With PET-OMat-S+D3(BJ) (machine-learned potential), we obtain for Ge5SiN8 (R-3m) a unit cell volume (hexagonal axes) of 407.4 Å³ and a number of formula units Z of 3.
With r2SCAN+rVV10, we obtain for Na3Cu3P2 (Cmcm) a unit cell volume of 591.4 Å³ and a number of atoms in the cell of 32.
With WC, we obtain for HTlO2 (Pa-3) a unit cell volume (Z = 4) of 169.4 Å³.
With DFT-r2SCAN, we obtain for PaUTiO6 (Pc) a unit cell volume (Z = 2) of 225.9 Å³.
With r2SCANh, we obtain for MgBeS2 (P3m1) a unit cell volume of 67.16 Å³ and a number of atoms in the cell of 4.
Calculations on ZrPtPdAu (Pmmm) with DFT (LDA) yield a unit cell volume of 65.18 Å³ and a number of atoms in the cell of 4.
Calculations on SnSSe (P21/m) with PBE+D3(BJ) yield a unit cell volume of 144.6 Å³, a number of formula units Z of 2 and a volume per atom of 24.10 Å³.
With r2SCAN+rVV10, we obtain for C14H26Cl8Cu2N4O2 (P-1) a unit cell volume of 609.8 Å³ and a number of formula units Z of 1.